Ce2Ti3Si4 [P21/c, No. 14] by PBE => conventional cell volume (18 atoms) 330.1 Å³
Ca2AgAu4Zn3 [P-4m2, No. 115] by r2SCAN => volume of the conventional unit cell 202.6 Å³, number of atoms in the cell 10, volume per atom 20.26 Å³
SnSi7 [P3m1, No. 156] by PET-OMat-S (machine-learned potential) => volume of the unit cell (8 atoms) 176.7 Å³
BaSe3S4 [P3] by r2SCAN+rVV10 => unit cell volume 666.7 Å³, number of atoms in the cell 24, volume per atom 27.78 Å³
Sr2MnO3 [Immm, No. 71] by HSE06 => unit-cell volume (12 atoms) 177.5 Å³
KHSO4·H2O [P1, No. 1] by r2SCAN+rVV10 => cell volume (10 atoms) 115.4 Å³
Pb2Bi2O4Te [I41/amd] by r2SCAN+rVV10 => volume of the unit cell 864.0 Å³, number of formula units Z 4
Li3SeCl [R3m, No. 160] by r2SCAN+rVV10 => conventional cell volume (hexagonal axes) 288.4 Å³, number of formula units Z 3